Crystal & Symmetry & System & Theory & Remark & Result \\
\hline
melt-quenched amorphous zirconium barium titanium oxide (Zr0.65Ba0.19Ti0.16O1.81) & - & - & r2SCAN+rVV10 & a learned potential made the glass & volumetric mass density 5.196 g/cm³; elastic modulus 102.970 GPa; average number of nearest neighbors per cation 6.599; average bond distance 2.266 angstrom; energy of formation from the elements -3.565 eV/atom \\
melt-quenched amorphous Ge-Se-Te (31 at.% Se and 22 at.% Te, balance Ge) & - & - & r2SCAN+rVV10 & a learned potential made the glass & volumetric mass density 5.083 g/cm³; elastic modulus 29.188 GPa; mean coordination 2.947; average bond distance 2.584 angstrom; energy of formation from the elements -0.056 eV/atom \\
LaYN2 & P4/mmm, #123 & superlattice with a 3 + 3 repeat & DFT (r2SCAN) & - & ρ_calc 6.342 g/cm³; ⟨dNN⟩ 2.456 angstrom; a-axis lattice constant 3.613 angstrom; cell parameter along the c axis 15.39 angstrom; average distance between La and its 6 nearest neighbours 2.609 angstrom; average distance between Y and its 6 nearest neighbours 2.509 angstrom \\
YMgRhPd & F-43m, #216 & - & DFT (r2SCAN) & elastically unstable & ρ_calc 7.39 g/cm³ \\